{"compound": "V", "space_group": "Im-3m", "method": "r2SCAN+D3", "volume of the conventional unit cell (2 atoms) [Å³]": 25.98}
{"compound": "TaBr5", "space_group": "C2/m", "method": "r2SCAN+rVV10", "unit cell volume (24 atoms) [Å³]": 749.3}
{"compound": "TaNb2C3", "space_group": "#71", "method": "DFT-r2SCAN", "volume of the conventional unit cell (Z = 2) [Å³]": 134.6, "volume per atom [Å³]": 11.22}
{"compound": "CuAs2O4", "space_group": "#135", "method": "optB86b-vdW", "unit cell volume [Å³]": 418.3, "number of formula units Z": 4}
{"compound": "delafossite ScCuO2", "space_group": "#166", "method": "PET-OMAD-S (machine-learned potential)", "cell volume (hexagonal axes, 12 atoms) [Å³]": 150.6}
{"compound": "LaCuGa3", "space_group": "Fmm2", "method": "DFT-HSE06", "unit cell volume (Z = 4) [Å³]": 385.4, "volume per atom [Å³]": 19.27}
{"compound": "NaYTeSe", "space_group": "P3m1", "method": "r2SCAN+rVV10", "cell volume V [Å³]": 226.6, "number of formula units Z": 2, "volume per atom [Å³]": 28.33}
{"compound": "ScAl2CON", "space_group": "#166", "method": "DFT-r2SCAN", "cell volume V (hexagonal axes, Z = 6) [Å³]": 400.3}
{"compound": "Hf2TiCo2Si3", "space_group": "#63", "method": "DFT-r2SCAN", "unit cell volume (Z = 4) [Å³]": 466.2}
{"compound": "SrCu10In", "space_group": "#47", "method": "DFT-r2SCAN", "volume of the unit cell (Z = 1) [Å³]": 176.5}
{"compound": "Hf4CoAg", "space_group": "#123", "method": "DFT (LDA)", "unit cell volume [Å³]": 107.0, "number of formula units Z": 1}
{"compound": "GaAl5P3Sb3", "space_group": "#25", "method": "DFT-PBEsol", "conventional cell volume (12 atoms) [Å³]": 292.6, "volume per atom [Å³]": 24.38}
{"compound": "Y3PdHg2", "space_group": "#164", "method": "HSE12s", "cell volume (Z = 1) [Å³]": 146.0}
{"compound": "tetragonal TlSe", "space_group": "#140", "method": "DFT-HSE06", "unit-cell volume [Å³]": 473.3, "number of formula units Z": 8}
{"compound": "Cs2NaHoI6", "space_group": "I4/m", "method": "r2SCAN+rVV10", "unit cell volume (20 atoms) [Å³]": 875.4}
{"compound": "Pb3TeSe2", "space_group": "#164", "method": "vdW-DF3-opt2", "unit cell volume [Å³]": 185.2, "number of formula units Z": 1, "volume per atom [Å³]": 30.86}